La2TiZnTa2O2 (space group P-4m2) by SevenNet-l3i5 (machine-learned potential) → unit-cell volume 180.1 Å³, number of atoms in the cell 8, volume per atom 22.51 Å³
Cs2SiH6 (space group Fm-3m) by DFT-PBEsol → unit-cell volume (Z = 4) 581.9 Å³
orthorhombic Ga₄PAs₃ (space group Amm2) by PET-OMAD-S (machine-learned potential) → unit-cell volume 352.4 Å³, number of atoms in the cell 16, volume per atom 22.03 Å³
monoclinic ZrSnSi₂O₈ (space group Pm) by DFT-PBE → unit-cell volume (Z = 1) 125.8 Å³
tetragonal ZrPtNiZn (space group I4̄m2) by HSEsol → unit-cell volume 119.8 Å³, number of atoms in the cell 8
tetragonal Pd₅TlP (space group P4/mmm) by DFT-r2SCAN → unit-cell volume (7 atoms) 111.0 Å³, volume per atom 15.86 Å³
Mn4NiAl5 (space group P4/mmm) by PET-OMat-S (machine-learned potential) → unit-cell volume 130.1 Å³, number of formula units Z 1
cubic Sr₂Ca₆Pd (space group Fm3̄m) by DFT-r2SCAN → unit-cell volume (Z = 4) 1510 Å³, volume per atom 41.95 Å³
rhombohedral WTe₂ (space group R3m) by r2SCAN+rVV10 → unit-cell volume (hexagonal axes) 233.2 Å³, number of atoms in the cell 9, volume per atom 25.91 Å³
tetragonal YScAu (space group I4mm) by DFT-HSE06 → unit-cell volume (6 atoms) 147.6 Å³
hexagonal LaGa₂ (space group P6/mmm) by CHGNet 0.3.0 (machine-learned potential) → unit-cell volume 71.27 Å³, number of atoms in the cell 3
triclinic CaSi₂B₂O₈ (space group P1̄) by DFT-r2SCAN → unit-cell volume 216.6 Å³, number of atoms in the cell 26, volume per atom 8.330 Å³
tetragonal Tm₂VCo₅B₂ (space group P4/mbm) by DFT-PBE → unit-cell volume (Z = 2) 240.8 Å³, volume per atom 12.04 Å³
C16H16N2O5Zn (space group P-1) by r2SCAN+rVV10 → unit-cell volume (Z = 2) 763.2 Å³, volume per atom 9.540 Å³
orthorhombic Rh₂Pd₂Pt (space group Cmcm) by DFT-r2SCAN → unit-cell volume (20 atoms) 290.2 Å³, volume per atom 14.51 Å³
triclinic C₁₈H₁₇N₃ (space group P1̄) by r2SCAN+rVV10 → unit-cell volume 708.3 Å³, number of formula units Z 2
TiTaGe2As2 (space group P4mm) by DFT (LDA) → unit-cell volume 96.97 Å³, number of atoms in the cell 6
cubic Sr₃Sn₅S₁₂ (space group Ia3̄d) by r2SCAN+rVV10 → unit-cell volume 4134 Å³, number of atoms in the cell 160
AgAlSi2As4 (space group I-4) by DFT-r2SCAN → unit-cell volume 356.0 Å³, number of atoms in the cell 16, volume per atom 22.25 Å³
orthorhombic Pd₄Hg₃ (space group Immm) by DFT-r2SCAN → unit-cell volume 239.8 Å³, number of atoms in the cell 14
In2B4P3Sb3 (space group P3m1) by PET-OMAD-S (machine-learned potential) → unit-cell volume (Z = 1) 227.8 Å³, volume per atom 18.99 Å³
Ca2PdZn4Ge3 (space group P-4m2) by DFT-r2SCAN → unit-cell volume 185.7 Å³, number of atoms in the cell 10
PtNiGe2 (space group P21/m) by SevenNet-0 (machine-learned potential) → unit-cell volume (Z = 2) 121.4 Å³
cubic ZrV₃Ni₈Ga₄ (space group Pm3̄m) by DFT-PBEsol → unit-cell volume (16 atoms) 196.9 Å³